We ran r2SCAN meta-GGA on Mg$_3$PdAu$_5$Zn$_3$ (space group Imm2) and found that its volume of the conventional unit cell (24 atoms) is 387.4 Å³ and its volume per atom is 16.14 Å³.